When the (201) surface plane of monoclinic Eu1 K1 O3 Pd1 [C2/m] (outermost layer O, subsurface Eu) is calculated with r2SCAN meta-GGA, the outer atoms move out from slab middle (O) is -0.18 Å.

We ran r2SCAN meta-GGA on the W 4f core level of monoclinic Al1 O4 W1 [C2/m] (reference: tungsten, in space group 229) and found that its binding energy from the valence band top is 33.37 eV, its binding energy shift is 1.97 eV, its initial state part of the shift is 0.89 eV and its screening part of the shift is 1.08 eV.

When the (010) surface plane of triclinic Ag1 Sb1 Te1 [P-1] is calculated with r2SCAN+rVV10, the surface energy is 0.3 J/m².

We ran r2SCAN meta-GGA on hexagonal Al1 Ni1 P1 [P6_3/mmc] (same cell size and shape as MgNiP) and found that its density of states within about 0.2 eV of the Fermi level is 0.473 states/eV per atom and its largest spin moment on one atom is 0.002 μB.

We ran DFT (PBEsol) on orthorhombic Se2 Sn1 Sr1 [Pmc2_1] and found that its lowest optical phonon at the zone centre (negative if imaginary) is 25.23 cm⁻¹.

We ran r2SCAN+U on rhombohedral O24 P6 Sb3 Ti1 [R3] and found that its energy above hull is 20 meV/atom, its density is 3.56 g/cm³ and its formation energy with spin-orbit coupling is -2.266 eV/atom.

When B6As3PSb2 [P1] is calculated with DFT (PBEsol), the hole mass (harmonic mean over directions) is 0.244 m_e, the shear modulus (Hill average) is 115.5 GPa, the Young's modulus (Hill average) is 267.7 GPa, the highest zone-centre vibration of the computed cell is 728.9 cm⁻¹, the energy of mixing from B3As2Sb and B3P2Sb in the Imm2 structure is 2.602 meV/atom and the Poisson's ratio (Hill average) is 0.159.

When monoclinic barium metasilicate (BaSiO3) [C2/c] is calculated with r2SCAN meta-GGA, the electronic permittivity is 2.70, the lowest optical vibration at Γ is 65 cm⁻¹ and the highest vibration at Γ, with the longitudinal shift is 1118 cm⁻¹.

When monoclinic Ge2 Pd1 Sr2 [C2/m] is calculated with r2SCAN meta-GGA, the electrons per atom (filled shells, Pd 4d) is 9.5, the band centre from the Fermi level (filled shells, Pd 4d) is -2.97 eV, the electrons per atom (filled shells, Ge 4s) is 1.6, the band centre from the Fermi level (filled shells, Ge 4s) is -8.19 eV, the electrons per atom (filled shells, Ge 4p) is 3.4 and the band centre from the Fermi level (filled shells, Ge 4p) is -2.01 eV.

When electrons in the conduction band of monoclinic C1 Cs1 N5 O2 [C2/c] is calculated with r2SCAN with spin–orbit coupling (remark: The electrons are so heavy that they may hop rather than move in bands, which the calculation assumes), the highest power factor over relaxation time (600 K) is 4.4 ×10¹⁰ W/(m K² s) and the highest power factor over relaxation time (900 K) is 4.2 ×10¹⁰ W/(m K² s).

We ran r2SCAN+rVV10 on cubic Cl6 In3 Li1 [Fm-3m] and found that its distance to the next valence band is 0.06 eV.

When LaAlSeS [Pm] is calculated with PET-MAD-S 1.6+D3(BJ) (machine-learned potential) (remark: doubtful: the cell and its end members may not have kept one structure), the energy of mixing from LaAlSe2 and LaAlS2 in the P21/m structure is 13.38 meV/atom.

When orthorhombic Ge1 Hf1 Rh2 [Cmcm] is calculated with r2SCAN meta-GGA, the mean Bader charge (Rh) is -0.91 e, the mean Bader charge (Hf) is 1.77 e and the mean Bader charge (Ge) is 0.04 e.

We ran r2SCAN+U on hexagonal lithium magnesium borate (LiMgBO3) [P-6] and found that its volume is 9 Å³ per atom.

We ran r2SCAN meta-GGA on orthorhombic S1 Zr2 [Pnnm] (for T = 300 K) and found that its median free path (heat carriers) is 61 nm, its median speed (heat carriers) is 3.0 km/s and its median lifetime (heat carriers) is 20 ps.

When CaIrIn [Pnma] is calculated with r2SCAN meta-GGA, the resistivity times mean free path along worst axis is 19.8 ×10⁻¹⁶ Ω m².

We ran r2SCAN+U on MgFeSiO4 [Pnma] (at 300 K) and found that its median speed (heat carriers along the worst direction) is 2.6 km/s and its median lifetime (heat carriers along the worst direction) is 7.2 ps.

We ran HSE06 hybrid DFT on Cs substituting for K in KNbO3 [Amm2] (1 in 6) and found that its substitution energy is 1.4 eV.

When Y3Sn7 [Cmmm] is calculated with r2SCAN meta-GGA, the unscreened plasma energy of free electrons is 4.08 eV, the least unscreened plasma energy over polarisations is 3.15 eV, the lowest plasmon is 13.93 eV, the plasmonic quality −ε1/ε2 at 633 nm is 0.34, the sunlight absorbed by an opaque piece is 32 % and the daylight through a 10 nm film is 18 %.

We ran r2SCAN meta-GGA on orthorhombic B2 Cr1 Mn6 [Immm] and found that its net moment is 1.8 μB per atom.

When monoclinic Ag2 Cd1 Ge1 Se2 Te2 [C2] (ε_biax = +1.5% in the (100) plane) is calculated with HSE12, the theoretical band gap is 1.0 eV.

When hexagonal Ni1 Sb2 Y2 [P6_3/mmc] is calculated with r2SCAN meta-GGA, the mean interband ε2 from 800 to 2500 nm is 18.

When hexagonal Dy1 Ni1 P1 [P6_3/mmc] is calculated with r2SCAN meta-GGA (remark: without LO-TO splitting), the top optical phonon is 354 cm⁻¹.

We ran r2SCAN meta-GGA on hexagonal Eu1 O7 Rb3 Si2 [P6_3/mmc] and found that its nearest neighbours (Si–O) is 1.63 Å, its nearest neighbours (Eu–O) is 2.33 Å and its nearest neighbours (Rb–O) is 2.88 Å.

When the (001) surface of Au3Ag2In [P2/m] (19.2 Å film) is calculated with HSE06 hybrid DFT (remark: doubtful: it includes the strain energy of another functional's geometry), the surface energy is 0.7 J/m².

When monoclinic Cd3 Se3 Te1 Zn1 [Cm] is calculated with r2SCAN meta-GGA, the lowest optical phonon at the zone centre (negative if imaginary) is 29.95 cm⁻¹.

When monoclinic Al1 Ga1 O3 [C2/c] (ε_biax = -0.8% in the (001) plane) is calculated with DFT (PBEsol), the volume is 10 Å³ per atom.

We ran r2SCAN+rVV10 on monoclinic Cl6 Tl3 Yb1 [P2_1/c] and found that its electrons per atom (filled shells, Cl 3p) is 5.4 and its band centre from the valence band top (filled shells, Cl 3p) is -1.83 eV.

We ran r2SCAN meta-GGA on tetragonal Ba2 Pd4 Pt1 Sb3 [P-4m2] and found that its mean Bader charge (Ba) is 1.31 e, its mean Bader charge (Pd) is -0.50 e, its mean Bader charge (Pt) is -0.64 e and its mean Bader charge (Sb) is 0.01 e.

When Ga4AlBAs6 [P3m1] is calculated with GFN1-xTB (tight binding), the lowest optical phonon at the zone centre (negative if imaginary) is 31.64 cm⁻¹.

We ran r2SCAN shifted to the HSE06 gap on orthorhombic Au1 Ge1 S3 Y1 [Cmcm] and found that its theoretical onset above band gap is 0.70 eV, its onset of direct absorption at 10 per μm is 2.31 eV, its direct absorption at 589 nm is 1.1 per μm and its efficiency of an ideal solar cell 0.5 μm thick by direct absorption is 16.1 %.

When monoclinic As1 B5 N4 [P2_1] is calculated with r2SCAN+rVV10, the theoretical band gap is 2.0 eV.